We ran r2SCAN on tetragonal BaP2Zn2 (#139) (calculated at 300 K) and found that its median mean free path of heat-carrying phonons is 14 nm, its median vg of heat-carrying phonons is 2.1 km s⁻¹ and its median phonon scattering time for heat-carrying modes is 7.3 ps. We ran PBEsol on the (0001) surface of Cs7Ag3 (P-3m1) and found that its specific surface energy is 0.05 J/m^2. We ran r²SCAN+U+rVV10 shifted to the HSE06 gap on trigonal Br6NiRbTl (#149) and found that its n⊥c (λ = 589 nm) is 2.12 and its c-axis refractive index at 589 nm is 1.99. When trigonal CsGeI6La (#149) is calculated with r²SCAN+rVV10, the E_f is -1.23 eV per atom.